Rh3In3Ge4 [Im-3m]
functional: r2SCAN
unit cell volume (40 atoms): 728.4 Å³

Cd6STe5 [C2/m]
functional: MACE-MPA-0 (machine-learned potential)
unit cell volume: 663.6 Å³
number of formula units Z: 2